First-principles data

Y₂ZnGe₂ (space group #12) / r2SCAN / energy above the convex hull: 68 meV/atom / cohesive energy E_c: 4.28 eV/atom / total DOS at the Fermi energy: 0.33 per eV per atom / unrenormalised electronic heat capacity coefficient: 3.95 mJ/(mol K²) / density: 6.15 g/cm3